Formula  Space group  Theory  Volume of the MLFF-optimized structure without DFT optimization [Å3/atom]  MLFF formation energy E_form of the MLFF-optimised structure without DFT re-optimisation [eV atom⁻¹]  ML-potential decomposition energy (negative if stable, structure relaxed by the potential and not by DFT) [meV/atom]
Ba2Cu5La2Ni  #11  a learned potential, on a structure that the potential relaxed and DFT didn't  25.34  -0.099  56